{"compound": "CsRb(BH4)2", "space_group": "R-3m", "method": "r²SCAN", "per-atom electron population of the occupied H(1s) states": 1.0, "occupied H 1s band centre relative to the VBM [eV]": -1.54}
{"compound": "trigonal CoNi(10-11) slab", "space_group": "P-3m1", "system": "4.1 Å thick film", "method": "PBEsol+DMFT", "largest long-lived d-shell local moment in the paramagnetic state [Bohr magnetons]": 1.168, "maximum equal-time d-shell moment [Bohr magnetons]": 1.743, "m*/m_band": 3.029}
{"compound": "orthorhombic RuAsP", "space_group": "Pmn21", "system": "(001)-plane biaxial strain: +1%", "method": "PBEsol", "mean atomic volume [Å^3/atom]": 15.7}
{"compound": "monoclinic VNi2Ge(010) slab", "space_group": "P21/m", "system": "7.6 Å thick film", "method": "r²SCAN", "WF [eV]": 4.60}
{"compound": "Sc2Pt4Cu2B", "space_group": "I4/mmm", "method": "HSE06", "remark": "without LO-TO splitting", "highest phonon wavenumber at q = 0 (without LO–TO splitting) [1/cm]": 637}
{"compound": "monoclinic Ba3Pd4Zn7", "space_group": "C2/m", "method": "r²SCAN", "Pd–Zn nearest-neighbor distance [angstrom]": 2.55, "shortest Zn–Zn distance [angstrom]": 2.58, "Ba–Pd nearest-neighbor distance [angstrom]": 3.14, "Ba–Zn nearest-neighbor distance [angstrom]": 3.23}
{"compound": "tetragonal Cs2CdBr2F2", "space_group": "I4/mmm", "method": "r²SCAN+rVV10", "E above hull [meV per atom]": 36, "cohesive energy (E_coh) [eV/atom]": 3.32, "theoretical density [g/cm3]": 4.98}
{"compound": "orthorhombic Ba2CuMoO6", "space_group": "Cmc21", "method": "r²SCAN+U", "maximum local moment m_max [Bohr magnetons]": 0.72, "μ_0M_s [T]": 0.00, "energy advantage of parallel spin alignment over the best alternative arrangement [meV per magnetic atom]": -11}